Computed values

GaInSb2Se2 (space group Pm) was studied in r²SCAN+D4, where its unit cell volume equals 189.8 Å³, its number of formula units Z equals 1 and its volume per atom equals 31.64 Å³.

Within rev-vdW-DF2, BiN (space group C2/m) is found to have a unit cell volume (8 atoms) of 281.3 Å³.

Within HSE06, CuMoHf (space group P4/nmm) is found to have a conventional cell volume (6 atoms) of 97.41 Å³.

Within SevenNet-l3i5 (machine-learned potential), Hf2BaCaO6 (space group Amm2) is found to have a unit cell volume (20 atoms) of 286.7 Å³.

Hg3ZnPt4Hf4 (space group P-1) was studied in PBEsol, where its volume of the conventional unit cell equals 216.4 Å³ and its number of formula units Z equals 1.

Within r²SCAN+D3(BJ)-ATM, W5TiSi4 (space group P4/mmm) is found to have a volume of the unit cell of 143.3 Å³ and a number of formula units Z of 1.

Al3GaAu4La2 (space group P-4m2) was studied in r²SCAN, where its volume of the conventional unit cell equals 208.0 Å³ and its number of formula units Z equals 1.

SnCd3P2S2 (space group P-4) was studied in r²SCAN+rVV10, where its cell volume equals 2010 Å³, its number of formula units Z equals 10 and its volume per atom equals 25.12 Å³.

Within r²SCAN, Na2Ta2O5 (space group P42/mmc) is found to have a unit-cell volume (Z = 4) of 486.4 Å³.

Within r²SCAN+rVV10, AuNa5O2Se (space group P4/mmm) is found to have a volume of the conventional unit cell (9 atoms) of 176.8 Å³ and a volume per atom of 19.64 Å³.

TaIr2 (space group Fd-3m) was studied in OFR2, where its unit cell volume equals 378.2 Å³, its number of formula units Z equals 8 and its volume per atom equals 15.76 Å³.

AgNaBr2 (space group P4/mmm) was studied in r²SCAN, where its unit cell volume (4 atoms) equals 100.1 Å³.

Within PET-OMat-S (machine-learned potential), Mn2PtNi5 (space group Pmmm) is found to have a unit cell volume (8 atoms) of 95.45 Å³.

Within r²SCAN, WTaNb (space group Imma) is found to have a unit cell volume (Z = 4) of 217.7 Å³ and a volume per atom of 18.14 Å³.

Within r²SCAN, ZnCaGe (space group P63/mmc) is found to have a unit cell volume of 129.8 Å³ and a number of atoms in the cell of 6.

Within PET-MAD-S 1.6 (machine-learned potential), InH2F (space group P4/mmm) is found to have a volume of the conventional unit cell of 60.12 Å³ and a number of formula units Z of 1.